Computed values

| Compound | Symmetry | Case | Functional | Remark | Result |
|---|---|---|---|---|---|
| theta-Al2O3 | C2/m | N on O's site next to N on O's site | DFT-r2SCAN | - | lowest energy found relative to the nearest-neighbour configuration for defects 3.98 Å apart in charge state -2 -0.22 eV |
| zinc-blende InP | F-43m | Se on P's site next to a vacancy of In | DFT-r2SCAN | Se_P–v_In can rearrange into a lower defect | lowest energy found relative to the nearest-neighbour configuration for defects 4.9 Å apart in charge state -2 0.63 eV |